CuSnGeO₅ in C2/c was studied in GGA-PBEsol (remark: another spin order may be lower), where its total magnetic moment equals 1.00 μB per formula unit.
Within r2SCAN meta-GGA, Sc₃AgGa₂ in P3̄m1 is found to have a magnetic moment of 0.00 μB per formula unit.
Within PBEsol+SOC, L21 TmPd₂Sn (remark: other calculations of this phase find no net moment) is found to have a net magnetic moment of 1.27 μB per formula unit.
Pd₅Au₂Sb in I4/mmm was studied in r2SCAN meta-GGA, where its total magnetization per formula unit equals 0.00 μ_B.
Within MS1, Fe₂NiSi in Imm2 (remark: another spin order may be lower) is found to have a total magnetic moment per formula unit of 5.18 μB.
Within GGA-PBEsol, MnFeGa₂ in P4/mmm (remark: other calculations of this phase find no net moment) is found to have a total spin moment of 4.19 μB/formula unit.
Within r²SCAN+U, UV(BO₃)₂ in R3̄ is found to have a magnetic moment of 5.0 μB per formula unit.
Within r2SCAN meta-GGA, TaReC in P4/nmm is found to have a total magnetic moment of 0.00 μB per formula unit.